Crystal & Symmetry & Functional & Superconducting energy gap in the absence of 4f moments [meV] & Superconducting gap spread without 4f moments [%] & λ$_{L}$ (no 4f moments) [nm] & ξ (no 4f moments) [nm] & Electronic specific heat coefficient γ including electron-phonon enhancement [mJ/(K² mol of formula units)] & Fermi-level density of states g(E$_{F}$) summed over spin [per eV per atom] \\
\hline
SmMgPd & P-62m & r2SCAN meta-GGA & 0.19 & 32 & 75 & 240 & 8.7 & 0.78 \\
orthorhombic TbCoSi$_{2}$ & Cmcm, No. 63 & r2SCAN meta-GGA & 0.17 & 54 & 51 & 470 & 5.9 & 0.42 \\